crystal	space group	functional	remark	result
hexagonal La₂NiCuGe₂	P6̄m2	PBEsol	-	cell volume (6 atoms) 125.8 Å³
Y3MoO6	R-3	r²SCAN+U	-	cell volume (hexagonal axes, Z = 6) 853.2 Å³
trigonal KNaSeF₆	P312	r²SCAN+rVV10	-	cell volume (Z = 1) 149.1 Å³
trigonal Mg₂Al₂Si₆C₇O₃	P3̄m1	r²SCAN+rVV10	-	cell volume 205.6 Å³; number of formula units Z 1
hexagonal Ag2O	P-3m1	LAK	-	cell volume (Z = 1) 47.10 Å³
Ti3SnO8	Cmmm	r²SCAN+U+rVV10	-	cell volume 259.0 Å³; number of atoms in the cell 24
trigonal ZrW	P321	r2SCAN	-	cell volume 1532 Å³; number of atoms in the cell 78
orthorhombic NaIn₂Br₃	Immm	PET-MAD-S 1.6 (machine-learned potential)	-	cell volume (12 atoms) 395.6 Å³
monoclinic SrPtZn₁₁	C2/m	r2SCAN	-	cell volume 416.0 Å³; number of formula units Z 2
hexagonal ThU₃B₈	P6/mmm	PBEsol	-	cell volume (Z = 1) 135.5 Å³; volume per atom 11.29 Å³
rhombohedral K₂Na₂CdP₂	R3̄m	r2SCAN	-	cell volume (hexagonal axes, Z = 3) 654.4 Å³; volume per atom 31.16 Å³
gallium monoarsenide	-	PET-OMat-S (machine-learned potential)	-	cell volume 190.6 Å³; number of formula units Z 4; volume per atom 23.83 Å³
orthorhombic InB₅N₅P	Amm2	GFN1-xTB (tight binding)	doubtful: it relaxed to a cell whose proportions differ from the given one's by over 8%	cell volume (24 atoms) 249.8 Å³; volume per atom 10.41 Å³
Mn6SnO8	Fm-3m	r2SCAN	-	cell volume 700.2 Å³; number of formula units Z 4; volume per atom 11.67 Å³
tetragonal LaPdRuSn₂	I4̄m2	PBE	-	cell volume 228.7 Å³; number of atoms in the cell 10
monoclinic K₁₂Ga₅Ge₇H₄₁	Pm	r2SCAN	-	cell volume (Z = 1) 1024 Å³
tetragonal MgAg₄	I4/m	r2SCAN	-	cell volume (Z = 2) 174.1 Å³
C14 YOs2	P63/mmc	PET-OMATPES (a learned potential that was trained on r²SCAN), at its own relaxed structure and not DFT's	-	cell volume (Z = 4) 215.4 Å³
rhombohedral Cu₄Hf₃O₈	R3̄m	PBE	-	cell volume (hexagonal axes) 644.4 Å³; number of atoms in the cell 45
YHBrI	P63mc	PET-OMat-S+D3(BJ) (machine-learned potential)	-	cell volume 189.5 Å³; number of formula units Z 2
tetragonal CaUSi	P4/nmm	r2SCAN	-	cell volume 146.9 Å³; number of formula units Z 2
glaserite-type K₃ErV₂O₈	P3̄m1	r2SCAN	-	cell volume (Z = 1) 225.3 Å³
tetragonal LaScSb	I4/mmm	r2SCAN	-	cell volume 348.1 Å³; number of formula units Z 4; volume per atom 29.01 Å³
rhombohedral NaMnAlO₃	R3m	r²SCAN+U	-	cell volume (hexagonal axes, Z = 3) 186.8 Å³